Computed values

Task: estimate the HSE06 result for the (10-10) face of Al3CoSn2Zr3 (space group P-62m) (12.1 Å thick film) (remark: doubtful).
Answer: work function 3.78 eV

Task: estimate the r²SCAN result for the (211) surface of SrNiH3 (space group Pm-3m) (no spin).
Answer: work function 2.66 eV

Task: estimate the r²SCAN result for the (111) face of Ga3Rh (space group Cmcm) (terminated by Ga over Ga and Ga).
Answer: work function 4.30 eV

Task: estimate the r²SCAN result for the (101) face of As2BaNbRh (space group I-4m2) (terminated by Nb over As).
Answer: work function 3.74 eV

Task: estimate the r²SCAN result for the (001) face of NdPd2Si2 (space group I4/mmm) (terminated by half a plane of Nd over Si).
Answer: work function 2.53 eV

Task: estimate the r²SCAN result for the (111) face of Ga3Ru (space group P4_2/mnm) (terminated by half a plane of Ga over Ga).
Answer: work function 4.36 eV

Task: estimate the r²SCAN result for the (110) face of Al12CdMg16 (space group I-43m).
Answer: work function 3.77 eV

Task: estimate the r²SCAN result for the (10-14) face of C2TaV (space group R-3m).
Answer: work function 3.91 eV

Task: estimate the r²SCAN result for the (10-10) surface of Ti3O (space group P312) (ending in Ti6O over Ti6O2).
Answer: work function 3.13 eV

Task: estimate the r²SCAN result for the (0001) face of Al3HfRh4 (space group R-3m) (terminated by half a plane of Hf over Rh).
Answer: work function 3.06 eV

Q: What does r²SCAN give for the (151) face of CuGe4Hf2 (space group Cmcm)?
A: The work function is 4.42 eV.

Task: estimate the r²SCAN result for the (010) face of CuSi4Ti2 (space group Cmcm).
Answer: work function 4.16 eV

Q: What does r²SCAN give for the (0001) face of La2Pd6Si (space group R-3m)?
A: The work function is 4.07 eV.

Task: estimate the r²SCAN result for the (10-11) surface of CaSc2S3 (space group P-3m1) (ending in Ca over S).
Answer: work function 2.83 eV

Q: What does r²SCAN give for the (111) face of Mg2NSc6 (space group Fm-3m)?
A: The work function is 4.02 eV.

Q: What does r²SCAN give for the (100) face of Ge2NRu2Sr2 (space group C2/m) (terminated by N over Sr)?
A: The work function is 2.55 eV.